Simulation summary

* Rb2NaInF6 in Fm-3m, neutral F interstitial, 30-atom cell: DFT-r2SCAN maximum host-atom displacement Δr_max 0.916 Å